## Cs2CuAuI6 in I4/mmm
PET-OMAD-S (machine-learned potential) results
lowest optical phonon frequency at Γ (imaginary shown as negative): 17.54 1/cm

## Cs₇Fe₄F₁₅ in #14
r2SCAN+U results
occupation n_5p per Cs atom: 6.0
DOS-weighted average of E − E_VBM over occupied Cs 5p states: -8.34 eV
occupation n_3d per Fe atom: 6.2
DOS-weighted average of E − E_VBM over occupied Fe 3d states: -3.41 eV
occupation n_2p per F atom: 5.8
DOS-weighted average of E − E_VBM over occupied F 2p states: -4.70 eV

## Li₂Y₂US₆ in #12
r2SCAN results
magnitude of the U spin magnetic moment with spin-orbit coupling: 1.76 Bohr magnetons

## Bi₂Sb₂SeTe₅ in #12
evGW0@r2SCAN results
theoretical energy gap: 0.4 eV

## C17H12N2O in P-1
r2SCAN+rVV10 results
n-type DOS effective mass: 9.6 m₀
CB effective density of states at 300 K: 7.5e+20 cm⁻³
ΔE to next CB: 0.11 eV
hole effective mass: 3.1 m₀
m*_DOS,h: 3.6 m₀
effective DOS N_v (T = 300 K): 1.7e+20 cm⁻³

## Sr₂CuGaO₃S in #129, Vac(O) center, 4f position, fractional coordinates 0.75, 0.25, 0.29
r2SCAN with HSE06 band edges results
remark: further charges may be stable
trap level E_t − E_v (2+/+): 0.94 eV
trap depth E_c − E_t (2+/+): 1.13 eV
trap level E_t − E_v (+/0): 1.01 eV
trap depth E_c − E_t (+/0): 1.05 eV

## C14H14N4O6 in P-1
r2SCAN+rVV10 results
E_above_hull: 181 meV/atom
energy of cohesion: 5.05 eV/atom
theoretical density: 1.71 g/cm³

## Ti₅VRu₄ in #123
r2SCAN results
ΔE_f: -0.7 eV/atom

## a-GeSiTe (atomic ratio Ge:Si:Te = 17:41:42)
r2SCAN+rVV10 results
remark: a learned potential made the glass
harmonic lattice specific heat C_V at 500 K: 0.310 J g⁻¹ K⁻¹
harmonic lattice specific heat C_V at 600 K: 0.313 J g⁻¹ K⁻¹

## PrAsSe in P4/nmm
r2SCAN results
remark: 4f moments left out
magnetic moment per atom: 0.0 μB per atom

## a-Na–O–Si (13.3 at.% Na, 60 at.% O and 26.7 at.% Si)
r2SCAN+rVV10 results
remark: a learned potential made the glass
mass per unit volume: 2.32 g/cm³

## Sr₂Rh₄Sn₃Sb in #21, Pb(Sn) center (5-fold site), 1 in every 9 substituted
LDA results
density of states N(E) averaged over approximately E_F ± 0.4 eV: 0.584 states/eV per atom

## melilite-type Ba₂FeGe₂O₇, (101) face, terminated by O over Ba, 2 O, Ge and FeO, from the bulk band edges
r2SCAN+U results
surface ionisation energy: 3.7 eV

## Co₃GaAl₂ in #123
r2SCAN results
occupation n_3p per Al atom: 2.3
centre of gravity of the occupied Al 3p states with respect to the Fermi energy: -4.55 eV

## RhGeRuO₆ in #102
r2SCAN results
average QTAIM atomic volume of Rh: 10.8 Å3
average QTAIM atomic volume of Ge: 6.3 Å3
average QTAIM atomic volume of Ru: 10.3 Å3
average QTAIM atomic volume of O: 10.6 Å3

## InS in #166
r2SCAN+rVV10 results
modulus of rigidity: 17.1 GPa
modulus of elasticity: 43.4 GPa
Poisson's coefficient ν: 0.27
theoretical density: 4.61 g/cm³
incompressibility K: 28.8 GPa
universal anisotropy factor A_U: 1.2
lab value: InS (orthorhombic, Pnnm): density = 5.2 g/cm³ (298 K)

## Li₂PdO₂ in #71, Pdᵢ center
r2SCAN with HSE06 band edges results
trap level E_t − E_v (0/−): 2.33 eV
trap depth E_c − E_t (0/−): 0.87 eV

## K₃UO₂F₅ in #88
r2SCAN results
ΔE_f: -3.3 eV/atom

## C₁₆H₁₃NO in #2
r2SCAN+rVV10 results
minimum hydrogen–nitrogen bond distance d_min: 1.03 Å
minimum carbon–hydrogen bond distance d_min: 1.08 Å
minimum carbon–oxygen bond distance d_min: 1.24 Å
smallest carbon–carbon separation d_min: 1.36 Å

## Sr₃YCoO₆ in #167, at T = 300 K
r2SCAN+U results
upper cut-off frequency enclosing 50% of the integrated spectral thermal conductivity κ(ω) for 100 nm grains: 96 1/cm
upper cut-off frequency enclosing 90% of the integrated spectral thermal conductivity κ(ω) for 100 nm grains: 229 1/cm

## interface between crystalline Mo₃Hf and a-Al₂O₃
r2SCAN results
remark: a learned potential made the glass; this method failed its lab check
effective workfunction Φ_eff: 4.064 eV

## HfSnS₃ in #62, Sᵢ center
r2SCAN+rVV10 with HSE06 band edges results
remark: further charges may be stable
ZPL position for hole capture by a center of charge -2: 0.98 eV
structural relaxation energy after a defect of charge -2 captures a hole: 0.43 eV
mean phonon energy ħω for hole capture at q = -2: 23 meV
Huang–Rhys factor (lower bound) for hole capture in the -2 charge state: 18.8
ΔE_b (classical, nonradiative hole capture, q = -2): 0.17 eV
luminescence peak if a centre of charge -2 captures a hole radiatively: 0.55 eV

## C₃₄H₂₄N₆O₁₀Zn₂ in #2
r2SCAN+rVV10 shifted to the HSE06 gap results
refractive index n (λ → ∞): 1.82
high-frequency dielectric constant: 3.33
refractive index at 589 nm: 1.89
long-wavelength refractive-index anisotropy: 0.481
birefringence Δn at 589 nm: 0.563
constringence: 15

## BaEuMgAs₂ in #36
HSE06 results
theoretical direct band gap: 0.76 eV